Within PBEsol, magnesium metasilicate (MgSiO3) (Cm) is found to have a unit cell volume (Z = 4) of 198.1 Å³ and a volume per atom of 9.905 Å³. Within MACE-MPA-0 (machine-learned potential), As4GaIn5PSb (Pm) is found to have a unit cell volume (12 atoms) of 350.5 Å³ and a volume per atom of 29.21 Å³. Within PBEsol, HgO6Pb2Zn (R3) is found to have a unit cell volume (hexagonal axes) of 397.7 Å³ and a number of formula units Z of 3. Ge2MgO4Zn (Pm) was studied in PBEsol, where its unit cell volume equals 111.0 Å³ and its number of formula units Z equals 1. Within PBE, sodium bismuth sulfide (NaBiS2) (P4/mmm) is found to have a unit cell volume (4 atoms) of 93.31 Å³. Mn2SbTe (P-6m2) was studied in r²SCAN, where its unit cell volume (Z = 1) equals 93.60 Å³ and its volume per atom equals 23.40 Å³. Within r²SCAN, GeSe3Y4 (I4/mmm) is found to have a unit cell volume of 390.1 Å³ and a number of formula units Z of 2. Within PBE, titanium orthosilicate (TiSiO4) (P-3m1) is found to have a unit cell volume of 249.3 Å³, a number of formula units Z of 2 and a volume per atom of 20.77 Å³. Al5As3In2N4 (R3m) was studied in LDA, where its unit cell volume (hexagonal axes) equals 640.6 Å³ and its number of formula units Z equals 3. Within TPSS, rutile niobium dioxide is found to have a unit cell volume of 73.55 Å³ and a number of atoms in the cell of 6. FePtPdNi (Pmmm) was studied in PET-OMat-S (machine-learned potential), where its unit cell volume (4 atoms) equals 54.36 Å³ and its volume per atom equals 13.59 Å³. Within TM, Ca4Zn2N2BiSb (P4/mmm) is found to have a unit cell volume of 201.4 Å³ and a number of formula units Z of 1.